DFT results

Sc4SbS4 (I4/m, no. 87)
functional: DFT (PBEsol)
formation enthalpy: -1.74 eV per atom